{"formula": "Cr₂TlSe₄", "sg": "P2/m", "xc": "r2SCAN+rVV10", "average net Bader charge per Tl atom [e]": 0.60, "average net Bader charge per Cr atom [e]": 1.23, "average net Bader charge per Se atom [e]": -0.77}
{"formula": "Al₅GaAg", "sg": "P4/mmm", "xc": "r2SCAN", "average net Bader charge per Ag atom [e]": -1.60, "average net Bader charge per Ga atom [e]": -0.86, "average net Bader charge per Al atom [e]": 0.49}
{"formula": "Ca2Rh3As2", "sg": "C2/m", "xc": "r2SCAN", "average net Bader charge per Ca atom [e]": 1.38, "average net Bader charge per Rh atom [e]": -0.58, "average net Bader charge per As atom [e]": -0.50}
{"formula": "TaZrLaN₃", "sg": "P2₁/m", "xc": "r2SCAN", "average net Bader charge per La atom [e]": 1.63, "average net Bader charge per Zr atom [e]": 2.03, "average net Bader charge per Ta atom [e]": 1.76, "average net Bader charge per N atom [e]": -1.81}
{"formula": "Ti₂Si", "sg": "Pnma", "xc": "r2SCAN", "average net Bader charge per Ti atom [e]": 0.94, "average net Bader charge per Si atom [e]": -1.87}
{"formula": "HgAuAsS3", "sg": "Cc", "xc": "r2SCAN+rVV10", "average net Bader charge per Hg atom [e]": 0.56, "average net Bader charge per Au atom [e]": 0.18, "average net Bader charge per As atom [e]": 0.86, "average net Bader charge per S atom [e]": -0.53}
{"formula": "Pd₆NbTe", "sg": "P4/mmm", "xc": "r2SCAN", "average net Bader charge per Nb atom [e]": 1.56, "average net Bader charge per Pd atom [e]": -0.27, "average net Bader charge per Te atom [e]": 0.08}
{"formula": "Cr6AlSi", "sg": "Pm-3", "xc": "r2SCAN", "average net Bader charge per Cr atom [e]": 0.04, "average net Bader charge per Al atom [e]": 0.75, "average net Bader charge per Si atom [e]": -1.00}
{"formula": "AlNb₄", "sg": "Fmmm", "xc": "r2SCAN", "average net Bader charge per Nb atom [e]": 0.04, "average net Bader charge per Al atom [e]": -0.15}
{"formula": "ZnBa₂Sb", "sg": "Amm2", "xc": "r2SCAN+rVV10", "average net Bader charge per Ba atom [e]": 1.17, "average net Bader charge per Zn atom [e]": -0.79, "average net Bader charge per Sb atom [e]": -1.55}
{"formula": "Ca2In4Sn3", "sg": "C2/m", "xc": "r2SCAN", "average net Bader charge per Ca atom [e]": 1.33, "average net Bader charge per In atom [e]": -0.21, "average net Bader charge per Sn atom [e]": -0.61}
{"formula": "NbTa₃Ti", "sg": "C2/m", "xc": "r2SCAN", "average net Bader charge per Ti atom [e]": 1.02, "average net Bader charge per Ta atom [e]": -0.31, "average net Bader charge per Nb atom [e]": -0.08}
{"formula": "SrLaMg2", "sg": "P4/mmm", "xc": "r2SCAN", "average net Bader charge per Sr atom [e]": 1.13, "average net Bader charge per La atom [e]": 0.66, "average net Bader charge per Mg atom [e]": -0.89}
{"formula": "Ta2Ga5", "sg": "P4/mbm", "xc": "r2SCAN", "average net Bader charge per Ta atom [e]": 0.72, "average net Bader charge per Ga atom [e]": -0.29}
{"formula": "Th₂Ce₂Te₇", "sg": "Cm", "xc": "r2SCAN+rVV10", "average net Bader charge per Ce atom [e]": 1.68, "average net Bader charge per Th atom [e]": 2.00, "average net Bader charge per Te atom [e]": -1.05}
{"formula": "NpCsSe₂", "sg": "P6₃/mmc", "xc": "r2SCAN+rVV10", "average net Bader charge per Cs atom [e]": 0.77, "average net Bader charge per Np atom [e]": 1.80, "average net Bader charge per Se atom [e]": -1.28}